Simulation summary

We ran r2SCAN meta-GGA on GaGe₂As (No. 160) and found that its density is 5.26 g/cm³, its energy above competing phases is 38 meV/atom and its cohesive energy is 3.56 eV/atom. We ran r2SCAN meta-GGA on BiB₂O₄F (No. 145) and found that its distance to the next valence band is 0.01 eV. We ran r2SCAN meta-GGA on Tb₆Co₂Ga (No. 71) (remark: 4f moments left out) and found that its log moment slope with log volume is 5.38 and its hydrostatic bulk modulus is 55.1 GPa. When Yb₄Ni₂C₅ (No. 25) is calculated with r2SCAN meta-GGA, the states at the Fermi level per eV per atom of its element (Yb 5d) is 0.22, the states at the Fermi level per eV per atom of its element (Yb 4f) is 3.66, the states at the Fermi level per eV per atom of its element (Ni 3d) is 0.26 and the states at the Fermi level per eV per atom of its element (C 2p) is 0.20. We ran r2SCAN+rVV10 and r2SCAN on AgAlTeS (Cc) and found that its largest longitudinal e is 0.24 C/m², its largest longitudinal d is 5.4 pC/N, its largest shear d is 11.7 pC/N, its size of hydrostatic d is 0.6 pC/N, its largest longitudinal g is 65.6 mV m/N and its largest thickness coupling k2 is 0.8 %. When positive charge carriers (holes) in SrAl₂H₂ (No. 164) is calculated with HSE06 with spin–orbit coupling, the Seebeck coefficient at 600 K (doping 1e+18 per cm³) is -32 μV/K, the Seebeck coefficient at 600 K (doping 1e+19 per cm³) is -29 μV/K, the Seebeck coefficient at 600 K (doping 1e+20 per cm³) is 4 μV/K and the Seebeck coefficient at 600 K (doping 1e+21 per cm³) is 33 μV/K. We ran r2SCAN meta-GGA on Mg₄Ni₅Sb₄ (No. 160) (remark: metallic, and in good metals electrons carry most of the heat) and found that its bulk over shear modulus is 1.98, its longitudinal sound speed is 5.04 km/s, its transverse sound speed is 2.77 km/s, its mean sound speed is 3.09 km/s, its Debye temperature is 357 K and its minimum lattice thermal conductivity is 0.89 W/(m K). When the (10-11) surface of CuBe3AlO5 (R3m) is calculated with r2SCAN meta-GGA (remark: may be polar), the surface energy is 1.55 J/m2. When Ca₂Mg₃Ag₂ (No. 12) is calculated with r2SCAN meta-GGA, the electrons per atom (filled shells, Ag 4d) is 9.9 and the band centre from the Fermi level (filled shells, Ag 4d) is -5.27 eV. When YGa (No. 63) is calculated with BLYP, the net magnetic moment is 0.00 μB/atom. When BiIn2AlSe6 (C2/c) is calculated with r2SCAN+rVV10, the electron mass within layers is 0.31 m_e, the electron density of states mass is 0.83 m_e, the effective density of conduction states at 300 K is 1.9e+19 per cm³, the distance to the next conduction band is 0.47 eV, the hole mass is 1.6 m_e and the hole mass within layers is 1.9 m_e. When La₂Ag₂Ti₃O₁₀ (No. 139) is calculated with r2SCAN meta-GGA (remark: elastically unstable), the density is 6.24 g/cm³. We ran r2SCAN meta-GGA on olivine-type Mg₂SnS₄ and found that its hydrostatic bulk modulus is 54.4 GPa. We ran r2SCAN meta-GGA on Nb₁₂IrAl₃ (No. 47) and found that its resistivity times mean free path along worst axis is 17.6 ×10⁻¹⁶ Ω m². We ran r2SCAN meta-GGA on CrMnPd₄Ga₂ (No. 123) and found that its unscreened plasma energy of free electrons is 4.28 eV, its least unscreened plasma energy over polarisations is 4.10 eV, its lowest plasmon is 11.88 eV, its plasmonic quality −ε1/ε2 at 633 nm is 0.01, its sunlight absorbed by an opaque piece is 42 % and its daylight through a 10 nm film is 22 %. We ran r2SCAN meta-GGA on the interchange of one Cd atom and one Ge atom in Cd₂GeP₄ (No. 62) (charge: 0) and found that its energy to exchange two nearby atoms is 1.92 eV. When Sr₂MgGa (No. 123) is calculated with r2SCAN meta-GGA, the unscreened plasma energy of free electrons is 4.32 eV, the least unscreened plasma energy over polarisations is 3.70 eV, the lowest plasmon is 10.00 eV, the plasmonic quality −ε1/ε2 at 633 nm is 0.69, the sunlight absorbed by an opaque piece is 33 % and the daylight through a 10 nm film is 38 %. When positive charge carriers (holes) in bowieite (Rh₂S₃) is calculated with HSE06 with spin–orbit coupling, the Seebeck coefficient at 300 K (doping 1e+18 per cm³) is 433 μV/K, the Seebeck coefficient at 300 K (doping 1e+19 per cm³) is 240 μV/K, the Seebeck coefficient at 300 K (doping 1e+20 per cm³) is 90 μV/K and the Seebeck coefficient at 300 K (doping 1e+21 per cm³) is 57 μV/K. When CaAg₂Ga₃ (No. 12) is calculated with r2SCAN meta-GGA, the volume is 19.4 Å³/atom. When Pd₄AgTe (No. 11) is calculated with r2SCAN meta-GGA, the states at the Fermi level is 0.46 per eV per atom. We ran r2SCAN meta-GGA on SrPbU₂O₈ (No. 166) and found that its energy above hull is 9 meV/atom, its cohesive energy is 6.24 eV/atom, its density is 8.95 g/cm³ and its formation energy with spin-orbit coupling is -3.056 eV/atom. We ran r2SCAN meta-GGA on BaPd₃Al₅ (No. 63) and found that its elastic constant (C44) is 26.8 GPa, its elastic constant (C55) is 34.1 GPa and its elastic constant (C66) is 47.3 GPa. When VTe2 (R3m) is calculated with r2SCAN+rVV10, the shear modulus is 17.9 GPa, the Young's modulus is 45.5 GPa, the Poisson ratio is 0.27, the density is 6.49 g/cm³, the hydrostatic bulk modulus is 26.4 GPa and the universal anisotropy index is 2.1. When Mg₂ZnAs₂ (No. 156) is calculated with r2SCAN+rVV10, the lattice thermal conductivity in its best direction at 300 K by the Boltzmann equation in r2SCAN is 2.38 W/(m K).